Computed values

compound, space group, case, theory, remark, result
Sn₂Si₂CGe₃, Cmm2, -, PET-OMAD-S (machine-learned potential), -, shear modulus (Hill average) 37.11 GPa; Young's modulus (Hill average) 95.82 GPa; Poisson's ratio (Hill average) 0.291; Vickers hardness (empirical estimate) 5.603 GPa; longitudinal speed of sound in a polycrystal 4.949 km/s; transverse speed of sound in a polycrystal 2.687 km/s
M-Ta₃LiO₈, -, "Mn-for-Li substitution, in the growth that favours it most", r2SCAN with HSE06 band edges, further charges may be stable, formation energy with Fermi level at valence band top (charge +5) -9.38 eV; formation energy with Fermi level at valence band top (charge +4) -9.03 eV; formation energy with Fermi level at valence band top (charge +3) -8.65 eV; formation energy with Fermi level at valence band top (charge +2) -6.77 eV; formation energy with Fermi level at valence band top (charge +1) -4.39 eV
hexagonal GaN(0001)A/hexagonal BN(0001) stack, -, -, r2SCAN+rVV10 with HSE06 band edges, -, valence offset (film less substrate) -1.23 eV; conduction offset (film less substrate) -3.55 eV
In₂MgF₄, I4/mmm, -, r²SCAN, -, mean electron effective mass 0.41 m_e
Bi2NiO6, Pnnm, -, r2SCAN+U, -, formation energy -1.0 eV/atom
Cs₃As, P6₃cm, -, AM05, -, formation energy -0.2 eV/atom
WMoO6, R3m, -, AM05, -, calculated smallest direct gap 1.853 eV
C10H10F6IN2P, C2/m, -, HSE06+D3(BJ), -, calculated smallest direct gap 4.718 eV
Au₃V, P4/mmm, -, r²SCAN, -, "electrons per atom (filled shells, V 3d) 3.9; band centre from the Fermi level (filled shells, V 3d) -1.62 eV; electrons per atom (filled shells, Au 5d) 9.7; band centre from the Fermi level (filled shells, Au 5d) -4.61 eV"
PtGe2, Pnnm, -, r²SCAN, -, density of states within about 0.4 eV of the Fermi level 0.361 states/eV per atom
AgCu₃Hf₂, P4mm, -, r²SCAN, -, net spin moment (with spin-orbit coupling) 0.17 μB per formula unit
C15H12CdN4O4, P-1, -, r2SCAN+rVV10, -, mean electron effective mass 17.00 m_e